Computed values

| crystal | space group | lab value | method | remark | result |
|---|---|---|---|---|---|
| barium palladium copper phosphide (BaPdCuP2) | I-4m2 | - | DFT (r2SCAN) | - | distance to the convex hull 89 meV atom⁻¹; cohesive energy Ec 4.07 eV/atom; total density of states (TDOS) at EF 0.27 per eV per atom; band-structure Sommerfeld coefficient γ_band 3.20 mJ/(mol K²); density 6.61 g/cm3 |
| intermetallic TiTa2Fe3 | P4/mmm | - | DFT (r2SCAN) | - | distance to the convex hull 40 meV atom⁻¹; cohesive energy Ec 5.87 eV/atom; total density of states (TDOS) at EF 0.55 per eV per atom; band-structure Sommerfeld coefficient γ_band 7.74 mJ/(mol K²); density 11.42 g/cm3; spin-orbit-corrected formation energy per atom -0.111 eV/atom |
| intermetallic LaHf2Co2 | I4/mmm | - | DFT (r2SCAN) | - | distance to the convex hull 253 meV atom⁻¹; cohesive energy Ec 5.30 eV/atom; total density of states (TDOS) at EF 0.80 per eV per atom; band-structure Sommerfeld coefficient γ_band 9.40 mJ/(mol K²); density 10.28 g/cm3; spin-orbit-corrected formation energy per atom -0.084 eV/atom |
| NiZr2N2 | I4/mmm | - | DFT (r2SCAN) | - | distance to the convex hull 2 meV atom⁻¹; cohesive energy Ec 6.68 eV/atom; total density of states (TDOS) at EF 0.40 per eV per atom; band-structure Sommerfeld coefficient γ_band 4.70 mJ/(mol K²); density 7.41 g/cm3 |
| titanium cobalt nickel phosphide (Ti4CoNiP2) | Pm | - | DFT (r2SCAN) | - | distance to the convex hull 73 meV atom⁻¹; cohesive energy Ec 5.27 eV/atom; total density of states (TDOS) at EF 0.61 per eV per atom; band-structure Sommerfeld coefficient γ_band 11.52 mJ/(mol K²); density 5.57 g/cm3 |
| La2Ni4Sn3Sb | P-4m2 | - | DFT (r2SCAN) | - | distance to the convex hull 55 meV atom⁻¹; cohesive energy Ec 4.47 eV/atom; total density of states (TDOS) at EF 0.58 per eV per atom; band-structure Sommerfeld coefficient γ_band 13.7 mJ/(mol K²); density 8.09 g/cm3; spin-orbit-corrected formation energy per atom -0.594 eV/atom |
| intermetallic Ca5CuZn4 | P4/mmm | - | DFT (r2SCAN) | - | distance to the convex hull 48 meV atom⁻¹; cohesive energy Ec 2.20 eV/atom; total density of states (TDOS) at EF 0.66 per eV per atom; band-structure Sommerfeld coefficient γ_band 15.5 mJ/(mol K²); density 3.65 g/cm3 |
| intermetallic Mg2PdPt | Cmmm | - | DFT (r2SCAN) | - | distance to the convex hull 0.0 meV atom⁻¹; cohesive energy Ec 4.13 eV/atom; total density of states (TDOS) at EF 0.20 per eV per atom; band-structure Sommerfeld coefficient γ_band 1.92 mJ/(mol K²); density 9.36 g/cm3; spin-orbit-corrected formation energy per atom -0.802 eV/atom |
| samarium platinum germanide (SmPt2Ge2) | P4/nmm | - | DFT (r2SCAN) | 4f levels left out | distance to the convex hull 13 meV atom⁻¹; total density of states (TDOS) at EF 0.49 per eV per atom; band-structure Sommerfeld coefficient γ_band 5.75 mJ/(mol K²); density 12.17 g/cm3; spin-orbit-corrected formation energy per atom -0.958 eV/atom |
| Ti4GeAsN2 | P-6m2 | - | DFT (r2SCAN) | - | distance to the convex hull 61 meV atom⁻¹; cohesive energy Ec 5.73 eV/atom; total density of states (TDOS) at EF 0.44 per eV per atom; band-structure Sommerfeld coefficient γ_band 8.32 mJ/(mol K²); density 5.94 g/cm3 |
| Sm-type Dy | - | Dy (P63/mmc): Sommerfeld coefficient 4.5 mJ/(mol K²); Dy (hcp, P63/mmc): density 8.54 g/cm³ (293 K) | DFT (r2SCAN) | - | distance to the convex hull 0.0 meV atom⁻¹; total density of states (TDOS) at EF 0.78 per eV per atom; band-structure Sommerfeld coefficient γ_band 1.83 mJ/(mol K²); density 8.45 g/cm3; net magnetic moment excluding 4f moments 0.00 μB per formula unit |
| Fe4Sb12Te | Im-3 | - | DFT (r2SCAN) | - | distance to the convex hull 115 meV atom⁻¹; cohesive energy Ec 2.93 eV/atom; total density of states (TDOS) at EF 0.53 per eV per atom; band-structure Sommerfeld coefficient γ_band 21.2 mJ/(mol K²); density 7.50 g/cm3; spin-orbit-corrected formation energy per atom 0.099 eV/atom |
| intermetallic Y2Mg3Ag2 | C2/m | - | DFT (r2SCAN) | - | distance to the convex hull 55 meV atom⁻¹; cohesive energy Ec 2.93 eV/atom; total density of states (TDOS) at EF 0.69 per eV per atom; band-structure Sommerfeld coefficient γ_band 11.41 mJ/(mol K²); density 4.64 g/cm3 |
| Ba2PdP | P21/m | - | r²SCAN+rVV10 | - | distance to the convex hull 138 meV atom⁻¹; cohesive energy Ec 4.01 eV/atom; total density of states (TDOS) at EF 0.68 per eV per atom; band-structure Sommerfeld coefficient γ_band 6.40 mJ/(mol K²); density 5.73 g/cm3 |
| magnesium cobalt silicide (MgCo4Si6) | I-42m | - | DFT (r2SCAN) | - | distance to the convex hull 81 meV atom⁻¹; cohesive energy Ec 4.75 eV/atom; total density of states (TDOS) at EF 0.18 per eV per atom; band-structure Sommerfeld coefficient γ_band 4.7 mJ/(mol K²); density 4.95 g/cm3 |
| cesium titanium telluride (CsTi5Te8) | C2/m | - | r²SCAN+rVV10 | - | distance to the convex hull 5 meV atom⁻¹; cohesive energy Ec 4.20 eV/atom; total density of states (TDOS) at EF 0.38 per eV per atom; band-structure Sommerfeld coefficient γ_band 12.5 mJ/(mol K²); density 6.00 g/cm3; spin-orbit-corrected formation energy per atom -0.946 eV/atom |